Simulation summary

[an estimate of Ce³⁺'s light (r2SCAN+U ΔSCF and a learned potential's force constants, scaled to measurement)] calcite (CaCO3): estimated energy of Ce³⁺'s 5d-4f emission = 3.57 eV